Computed values

We ran r2SCAN+rVV10 on Pt2BeI in P4/nmm and found that its unit cell volume is 149.5 Å³, its number of formula units Z is 2 and its volume per atom is 18.69 Å³.
We ran r2SCAN+rVV10 on tetragonal Tl$_{4}$OF$_{2}$ in I$\bar{4}$2d and found that its unit cell volume is 653.8 Å³ and its number of formula units Z is 4.
We ran r²SCAN on hexagonal La$_{3}$Rh$_{2}$AgIn$_{3}$ in P$\bar{6}$2m and found that its unit cell volume (Z = 1) is 215.9 Å³.
We ran BLYP on orthorhombic Cr$_{2}$SiO$_{4}$ in Fddd and found that its unit cell volume is 665.8 Å³ and its number of atoms in the cell is 56.